DFT results

Crystal	Symmetry	System	Theory	Remark	Result
SrAgGaGe2	I-4m2, #119	-	r²SCAN	-	quadrupole coupling size (Ge) 40.4 MHz; highest NQR line (Ge) 6.73 MHz
GaPaSnO6	P-31c, #163	-	r²SCAN	-	formation energy -2.65 eV/atom
AgCoO3	P-1	-	r²SCAN+U	-	electrons per atom (filled shells, Ag 4d) 9.2; band centre from the valence band top (filled shells, Ag 4d) -4.20 eV; electrons per atom (filled shells, Co 3d) 7.1; band centre from the valence band top (filled shells, Co 3d) -2.47 eV; electrons per atom (filled shells, O 2p) 4.9; band centre from the valence band top (filled shells, O 2p) -3.52 eV
V3CP	Cmcm, #63	-	r²SCAN	-	mean on site force constant (V) 214 N/m; mean on site force constant (C) 277 N/m; mean on site force constant (P) 237 N/m
ordered Hf0.5Zr0.5Ge	Pmc21, #26	(010) face, 10.7 Å thick film	GGA-PBEsol	-	work function 3.84 eV
NaCd2InSe4	I-42m	on the lattice of AgCd2InSe4	GGA-PBEsol	-	bulk modulus 51 GPa
Fm-3m Al(111) on I-42m Cu2ZnGeS4(103)	-	-	r²SCAN+rVV10	-	shortest distance across 2.27 Å; interface dipole -0.92 eV
triclinic CuWO4	P-1, #2	iron incorporated on the copper sublattice (Fe_{Cu}), sublattice concentration 1/4	r²SCAN	not the ground state	largest spin moment on one atom 3.969 μB
Ti3TaN	Pm-3m, #221	-	r²SCAN	-	calculated band gap 0.00 eV
ScCu3	R-3m, #166	-	r²SCAN	-	formation energy -0.19 eV/atom
CaAl6	P4/nbm, #125	-	r²SCAN	-	permittivity at 633 nm (ε1) -3.3; permittivity at 633 nm (ε2) 34
Sc4SiAsSe2	P2/m, #10	-	r²SCAN	-	interband ε2 (3 eV) 9.3; interband ε2 (5 eV) 8.3